Simulation summary

| Formula | Method | Remark | Electronic dielectric constant ε_el | Static dielectric constant ε_0 |
|---|---|---|---|---|
| amorphous Si-Ge-Zr-O (cation ratio Si:Ge:Zr = 58:30:12) | r2SCAN+rVV10 | a learned potential made the glass; the cells have voids | 2.50 | 5.33 |
| amorphous As-Se-Sb (36 at.% Se and 14 at.% Sb, balance As) | r2SCAN+rVV10 | a learned potential made the glass | 11.0 | 16.5 |